With a learned potential, quasi-harmonic to first order, at constant pressure, on a structure that the potential relaxed and DFT didn't, we obtain for Ir4Zn3Ge in Im-3m a heat capacity at constant pressure at 300 K by a learned potential of 192.8 J/(mol K). With a learned potential, quasi-harmonic to first order, at constant pressure, on a structure that the potential relaxed and DFT didn't, we obtain for NdGdO3 in P3m1 a heat capacity at constant pressure at 300 K by a learned potential of 107.0 J/(mol K). With PET-OMat, quasi-harmonic to first order, at constant pressure, on a structure that the potential relaxed and DFT didn't, we obtain for Lu2HfO5 in Cmcm a heat capacity at constant pressure at 300 K by a learned potential of 160.8 J/(mol K). With a learned potential, quasi-harmonic to first order, at constant pressure, on a structure that the potential relaxed and DFT didn't, we obtain for NaFeB4 in Pbam a heat capacity at constant pressure at 300 K by a learned potential of 99.6 J/(mol K). Calculations on CuScW2O8 in P-1 with a learned potential, quasi-harmonic to first order, at constant pressure, on a structure that the potential relaxed and DFT didn't yield a heat capacity at constant pressure at 300 K by a learned potential of 222 J/(mol K). Calculations on NiSi2P3 in Imm2 with a learned potential, quasi-harmonic to first order, at constant pressure, on a structure that the potential relaxed and DFT didn't yield a heat capacity at constant pressure at 300 K by a learned potential of 121.2 J/(mol K). Calculations on Fe3TiO6 in P1 with PET-OMat, quasi-harmonic to first order, at constant pressure, on a structure that the potential relaxed and DFT didn't yield a heat capacity at constant pressure at 300 K by a learned potential of 204 J/(mol K). With PET-OMat, quasi-harmonic to first order, at constant pressure (on a structure that the potential relaxed and DFT didn't), we obtain for YbTiN2 in R-3m a heat capacity at constant pressure at 300 K by a learned potential of 80.8 J/(mol K). Calculations on ZrTa in P4/nmm with PET-OMAD, quasi-harmonic to first order, at constant pressure (on a structure that the potential relaxed and DFT didn't) yield a heat capacity at constant pressure at 300 K by a learned potential of 49.0 J/(mol K). Calculations on ordered MgSe0.5S0.5 in R-3m with a learned potential, quasi-harmonic to first order, at constant pressure, on a structure that the potential relaxed and DFT didn't yield a heat capacity at constant pressure at 300 K by a learned potential of 47.2 J/(mol K). With a learned potential, quasi-harmonic to first order, at constant pressure, on a structure that the potential relaxed and DFT didn't, we obtain for ordered Cs0.5K0.5TlPb in P4mm a heat capacity at constant pressure at 300 K by a learned potential of 76.5 J/(mol K). Calculations on MgPd6CuB in F-43m with a learned potential, quasi-harmonic to first order, at constant pressure, on a structure that the potential relaxed and DFT didn't yield a heat capacity at constant pressure at 300 K by a learned potential of 207.9 J/(mol K). With PET-OMAD, quasi-harmonic to first order, at constant pressure (on a structure that the potential relaxed and DFT didn't), we obtain for HfTi2B4 in Immm a heat capacity at constant pressure at 300 K by a learned potential of 123.9 J/(mol K). With a learned potential, quasi-harmonic to first order, at constant pressure, on a structure that the potential relaxed and DFT didn't, we obtain for MgCu4Zn8 in I4/mmm a heat capacity at constant pressure at 300 K by a learned potential of 322 J/(mol K). Calculations on SmBN2 in R-3m with PET-OMat, quasi-harmonic to first order, at constant pressure, on a structure that the potential relaxed and DFT didn't yield a heat capacity at constant pressure at 300 K by a learned potential of 70.4 J/(mol K). Calculations on Zn3V2O8 in P4_332 with a learned potential, quasi-harmonic to first order, at constant pressure, on a structure that the potential relaxed and DFT didn't yield a heat capacity at constant pressure at 300 K by a learned potential of 247 J/(mol K).